{"formula": "BaMnBeP₂", "sg": "P4₂/mmc, no. 131", "xc": "r2SCAN", "magnetic moment [μB per atom]": 0.00}
{"formula": "NaAcSiSe₄", "sg": "P2₁, no. 4", "xc": "r2SCAN+rVV10", "magnetic moment [μB per atom]": 0.00}